First-principles data

With r2SCAN, we obtain for monoclinic NaP2 in C2/m, No. 12 a bulk modulus of 37 GPa.
With r2SCAN+rVV10, we obtain for tetragonal ordered Ba0.25Sr0.75S in P4/mmm, No. 123 a mean phonon frequency (Ba) of 102 cm-1, a mean phonon frequency (Sr) of 115 cm-1 and a mean phonon frequency (S) of 194 cm-1.